First-principles data

Task: estimate the r2SCAN result for Co2TaSi (space group Fm-3m).
Answer: energy of formation -0.35 eV/atom

Q: What does r2SCAN give for InZr₄C₂S (space group P-6m2)?
A: The energy of formation is -1.20 eV/atom.

In the lab, Fe2O3 (trigonal, R-3c) shows a formation enthalpy of -822.2 kJ/mol (293 K).
Q: What does r2SCAN+U give for ferric oxide (space group C2/c)?
A: The energy of formation is -1.66 eV/atom.

Q: What does r2SCAN give for NiTi₃H₄ (space group P4/mmm)?
A: The energy of formation is -0.47 eV/atom.

Task: estimate the r2SCAN+rVV10 result for Mn₂BaGeTe (space group I4mm).
Answer: energy of formation -0.73 eV/atom

Q: What does HSE06 give for RbPSe2 (space group Imm2)?
A: The energy of formation is -0.52 eV/atom.

Q: What does r2SCAN give for Ba7Hf6TiO21 (space group R-3)?
A: The energy of formation is -3.61 eV/atom.

Task: estimate the LDA result for WMoCAl (space group P3m1).
Answer: energy of formation -0.10 eV/atom